With r²SCAN, we obtain for Ti4Be5Si3 (space group Amm2) (remark: the magnetic order is undecided) a total magnetic moment per formula unit of 1.28 μB.
Calculations on Co₃NiV₈ (space group #221) with PBEsol (remark: doubtful; another spin order may be lower) yield a net magnetic moment of 1.36 μB/formula unit.
Calculations on K₂YUSe₄ (space group #10) with r2SCAN+rVV10 yield a total magnetic moment of 0.00 μB per formula unit.
Calculations on Cd2CrO4 (space group Fd-3m) with r2SCAN+U (remark: the magnetic order is undecided) yield a total moment μ_tot of 2.00 μB per formula unit.